Calculated properties

AlSiP3 in Pnma, vacant phosphorus site, site 8d at 0.11 0.06 0.61; r2SCAN with HSE06 band edges; (+/0) donor level above the valence band 0.54 eV; (+/0) donor level below the conduction band 0.33 eV
KMnFe2Br8 in P1; r2SCAN+U+rVV10; formation energy relative to the convex hull 69 meV per atom; mass per unit volume 3.76 g/cm3
YAlO3(001) (orthorhombic perovskite type)–Pd(001) interface; r2SCAN+rVV10 (remark: this method failed a lab check: a work of adhesion's change between two substrates); ideal work of separation 1.54 J/m^2; work of adhesion Wad (at most 2γ_metal) 1.54 J/m^2; equilibrium wetting angle θeq 106 degrees
Ag3AsS4 in I-42m; r²SCAN (remark: signs depend on the cell's orientation); second-harmonic generation coefficient d14 -65.3 pm/V